| Formula | Symmetry | Method | Result |
|---|---|---|---|
| orthorhombic AgPdSnSe4 | Imma | DFT (r2SCAN) | Pd–Se nearest-neighbor distance 2.55 Å; Ag–Se nearest-neighbor distance 2.56 Å; Sn–Se nearest-neighbor distance 2.67 Å |
| orthorhombic Rb2PtSeS | Imm2 | r²SCAN+rVV10 | Pt–S nearest-neighbor distance 2.39 Å; Pt–Se nearest-neighbor distance 2.48 Å; Rb–S nearest-neighbor distance 3.36 Å |